Calculations on gadolinium(III) sulfide (Gd2S3) [Pnma] with r2SCAN meta-GGA yield a heat capacity Cv at 50 K of 33.5 J/(mol K), a heat capacity Cv at 100 K of 74.0 J/(mol K), a heat capacity Cv at 200 K of 106.5 J/(mol K), a heat capacity Cv at 298 K of 116.0 J/(mol K), a heat capacity Cv at 600 K of 122.5 J/(mol K) and a heat capacity Cv at 1000 K of 124.0 J/(mol K).